DFT results

CuNi₂Ta in #139
functional: DFT-PBEsol
lowest optical phonon at the zone centre (negative if imaginary): 148.8 cm⁻¹
resistivity from phonons at 300 K (in the basal plane): 40.09 μΩ cm
resistivity from phonons at 300 K (along c): 66.99 μΩ cm
electron-phonon coupling constant λ: 0.367
electrons' mean free path at 300 K: 8.045 nm